PBEsol gives Sr2CaNiSi (space group P-6m2) (wavelength: 633, thickness: 10) a spectrally averaged (400–700 nm) volume-normalised absorption of a small nanosphere in water of 48.6 μm² per μm³, a spectrally averaged (700–1350 nm) volume-normalised absorption of a small nanosphere in water of 9.7 μm² per μm³ and a ⟨ε2^inter⟩ (λ = 800–2500 nm) of 27.8.
PBEsol predicts that AuSn3Sb6 (space group No. 166) (wavelength: 633, thickness: 10) has a spectrally averaged (400–700 nm) volume-normalised absorption of a small nanosphere in water of 4.3 μm² per μm³, a spectrally averaged (700–1350 nm) volume-normalised absorption of a small nanosphere in water of 1.0 μm² per μm³ and a ⟨ε2^inter⟩ (λ = 800–2500 nm) of 80.7.
PBEsol predicts that AgAl2 (space group No. 139) (wavelength: 633, thickness: 10) has a spectrally averaged (400–700 nm) volume-normalised absorption of a small nanosphere in water of 6.3 μm² per μm³, a spectrally averaged (700–1350 nm) volume-normalised absorption of a small nanosphere in water of 1.7 μm² per μm³ and a ⟨ε2^inter⟩ (λ = 800–2500 nm) of 27.4.
PBEsol predicts that ScOsIr6 (space group No. 225) (wavelength: 633, thickness: 10) has a spectrally averaged (400–700 nm) volume-normalised absorption of a small nanosphere in water of 9.8 μm² per μm³, a spectrally averaged (700–1350 nm) volume-normalised absorption of a small nanosphere in water of 2.7 μm² per μm³ and a ⟨ε2^inter⟩ (λ = 800–2500 nm) of 64.9.
PBEsol predicts that LiCu3S8 (space group No. 148) (wavelength: 633, thickness: 10) has a spectrally averaged (400–700 nm) volume-normalised absorption of a small nanosphere in water of 11.8 μm² per μm³, a spectrally averaged (700–1350 nm) volume-normalised absorption of a small nanosphere in water of 21.7 μm² per μm³ and a ⟨ε2^inter⟩ (λ = 800–2500 nm) of 12.5.
r2SCAN gives Rh5CdZnIn37 (space group No. 75) (wavelength: 633, thickness: 10) a spectrally averaged (400–700 nm) volume-normalised absorption of a small nanosphere in water of 10.4 μm² per μm³, a spectrally averaged (700–1350 nm) volume-normalised absorption of a small nanosphere in water of 2.8 μm² per μm³ and a ⟨ε2^inter⟩ (λ = 800–2500 nm) of 71.1.
PBEsol predicts that Ni3InC (space group No. 221) (wavelength: 633, thickness: 10) has a spectrally averaged (400–700 nm) volume-normalised absorption of a small nanosphere in water of 15.9 μm² per μm³, a spectrally averaged (700–1350 nm) volume-normalised absorption of a small nanosphere in water of 8.5 μm² per μm³ and a ⟨ε2^inter⟩ (λ = 800–2500 nm) of 24.8.
r²SCAN+rVV10 predicts that AgGe2SbTe4 (space group No. 65) has a spectrally averaged (400–700 nm) volume-normalised absorption of a small nanosphere in water of 5.9 μm² per μm³.